{"formula": "SbTeSe₄", "sg": "No. 15", "xc": "r2SCAN+D3(BJ)", "shortest Te nearest-neighbour distance [Å]": 2.790, "longest Te–X distance (X = first-shell neighbor) [Å]": 2.813}